First-principles data

trigonal Ta2Si (P-3m1), (10-10) in-plane biaxial strain of -1% by MACE-MPA-0 (machine-learned potential) => lowest zone-centre optic mode frequency (negative when imaginary) 92.29 1/cm
orthorhombic Hf3NiRh2Ga2Al (Amm2) by r²SCAN => ω_p 3.02 eV, Fermi velocity v_F (rms) 3.13 ×10⁵ m/s, ρ·λ 20.9 ×10⁻¹⁶ Ω m², plasma frequency along the direction where it is lowest 1.67 eV, maximum plasma frequency 4.63 eV, resistivity × MFP along the best axis 10.4 ×10⁻¹⁶ Ω m²
rhombohedral La2S3 (R-3c) by PBEsol (remark: without LO-TO splitting) => maximum zone-center phonon frequency (no LO-TO splitting) 292 1/cm
α-MgSO4, hydrogen in an interstitial position (H_{i}), at the allowed chemical potentials that minimize its formation energy by r2SCAN with HSE06 band edges => defect formation energy with E_F halfway between the VBM and CBM 1.96 eV
Y3OsZn2 (P4/mmm) by r²SCAN (remark: without LO-TO splitting) => maximum zone-center phonon frequency (no LO-TO splitting) 205 1/cm
monoclinic AgBi2GeTe4 (P2/m) by r2SCAN+rVV10 => ρ × λ (worst axis) 15.3 ×10⁻¹⁶ Ω m²
rhombohedral Al2P2Se6 (R3) by r2SCAN+rVV10 => Bader partial charge averaged over Al sites 2.20 e, Bader partial charge averaged over P sites 0.39 e, Bader partial charge averaged over Se sites -0.86 e
triclinic LuMoO4Br (P-1), uniaxial [001] strain of +1.6%, laterally clamped by PET-OMAD-S (machine-learned potential) => lowest zone-centre optic mode frequency (negative when imaginary) 49.32 1/cm
tetragonal MnCoAl2 (P4/mmm) by r2SCAN + SOC => Co orbital magnetic moment (spin quantization axis along c) 0.006 μ_B, orbital moment of Co for a-axis magnetisation 0.003 μ_B
Ba3MnTi2O9 (P63mc) by HSE06 => computed electronic band gap 3.68 eV
rhombohedral Au3Cu2 (R-3m) by LDA => V/N 14.7 Å³ per atom
SrCaMgSbAs (Cmc21) by r2SCAN+rVV10 => energy above the convex hull 74 meV per atom, crystal binding energy relative to isolated atoms 3.49 eV per atom, ρ_calc 3.95 g/cm³, ΔH_f (incl. SOC) -1.129 eV per atom
LiTiZr2O6 (I4/m), on the lattice of LiTiPb2O6 by r2SCAN+SOC => N(E) within ~0.2 eV of E_F 0.262 states/eV per atom, max. atomic spin moment m_s 0.365 μ_B, maximum magnitude of the site-projected orbital moment 0.045 μ_B
rhombohedral Ca2IrZn (R3m) by r2SCAN+rVV10 => unscreened Drude plasma energy 4.13 eV, smallest eigenvalue of the unscreened plasma frequency tensor 4.01 eV, lowest plasmon energy ħω_pl 7.30 eV, −ε_1/ε_2 at 633 nm 0.19, solar absorptance of an opaque sample 44 %, visible transmittance T_vis at a film thickness of 10 nm 32 %
α-Li3BO3, beryllium incorporated on the boron sublattice (Be_{B}) by r2SCAN with HSE06 band edges (remark: further charges may be stable) => full width at half maximum of the emission band at 300 K for electron capture at charge 0 0.87 eV
cubic YHfRhIr (F-43m) by r²SCAN => g(E_F) 0.60 per eV per atom
VRuIr (Cmcm) by r²SCAN => ρ × λ (worst axis) 10.9 ×10⁻¹⁶ Ω m²
phenacite-type Ge3N4, (0001) surface plane, Ge3N4-terminated, with Ge3N4 beneath by r²SCAN => unoccupied surface-state depth (E_c − E_ss) 1.03 eV, directionally averaged tensile surface stress 0.4 N/m
hexagonal Y3Mg2Au3 (P63/mcm) by r²SCAN => interband ε_2 at 0.5 eV 80, interband ε_2 at 0.75 eV 38, interband ε_2 at 1 eV 25, interband ε_2 at 1.25 eV 27, interband ε_2 at 1.5 eV 30, interband ε_2 at 2 eV 16
orthorhombic ScMnNi (Imma) by r2SCAN + SOC => μ₀M_spin 0.78 T
cubic Ba3AsBr3 (Pm-3m) by r²SCAN => lowest zone-centre optic mode frequency (negative when imaginary) 27.85 1/cm, birefringence (n_e − n_o) 0.000
orthorhombic ZnAs (Pbca), uniaxial strain ε = -2.4% along [010] by r²SCAN => longest As–X distance (X = first-shell neighbor) 2.671 angstrom, mean transverse normal strain 0.637 %
monoclinic CaAgSbTe3 (P21/m), nitrogen incorporated on the tellurium sublattice (N_{Te}), Wyckoff 2e, x = 0.58, y = 0.25, z = 0.34 by DD-RSH-CAM => (0/-1) level relative to the valence band maximum 0.00 eV, (0/-1) level's depth below the conduction band minimum 1.23 eV
tetragonal MgInAlS4 (I-4) by r²SCAN => electron density-of-states effective mass 0.33 m_0, effective density of states at the conduction band edge at 300 K 4.7e+18 per cm³, energy of the next conduction band above the lowest one 0.95 eV, hole effective mass 2.6 m_0, effective hole mass for density of states calculations 6.7 m_0, valence band effective density of states N_v at 300 K 4.3e+20 per cm³